Calculated properties

When HfTaNbN₃ (P3m1, #156) is calculated with DFT (PBEsol), the formation energy is -1.4 eV per atom.
When the hexagonal ZnS (0001)A [4H polytype]/CaF₂ (111) interface is calculated with r2SCAN+rVV10, the shortest distance across is 2.04 Å and the interface dipole is 0.946 eV.
When ZrTa₅C₆ (C2/m, #12) is calculated with r2SCAN meta-GGA, the elastic constant (C44) is 251 GPa, the elastic constant (C55) is 254 GPa, the elastic constant (C66) is 217 GPa, the elastic constant (C15) is -46.6 GPa, the elastic constant (C25) is 45.0 GPa and the elastic constant (C35) is 2.1 GPa.
When K₃Fe₂O₄ (Fdd2, #43) is calculated with r2SCAN+U, the net magnetic moment is 0.1 μB per atom.
We ran r2SCAN + SOC on holes in CsSrF3 (Pm-3m) and found that its Seebeck coefficient at 300 K (doping 1e+18 per cm³) is 842 μV/K, its Seebeck coefficient at 300 K (doping 1e+19 per cm³) is 643 μV/K, its Seebeck coefficient at 300 K (doping 1e+20 per cm³) is 446 μV/K and its Seebeck coefficient at 300 K (doping 1e+21 per cm³) is 252 μV/K.
We ran HSE06 + SOC on Li7Sn2 (Cmmm) and found that its undoped conductivity over relaxation time (300 K) is 130 ×10¹⁸ per Ω m s, its undoped conductivity over relaxation time (600 K) is 130 ×10¹⁸ per Ω m s and its undoped conductivity over relaxation time (900 K) is 140 ×10¹⁸ per Ω m s.
When Na2S2O8 (P-1) is calculated with r2SCAN meta-GGA, the elastic constant (C24) is 1.5 GPa, the elastic constant (C25) is -1.5 GPa, the elastic constant (C26) is 9.9 GPa, the elastic constant (C34) is 3.9 GPa, the elastic constant (C35) is -0.2 GPa and the elastic constant (C36) is -7.2 GPa.
We ran DFT (PBEsol) on Pd₅Ni₇ (Cmmm, #65) and found that its longitudinal speed of sound in a polycrystal is 5.432 km/s, its transverse speed of sound in a polycrystal is 2.671 km/s and its elastic Debye temperature is 386.9 K.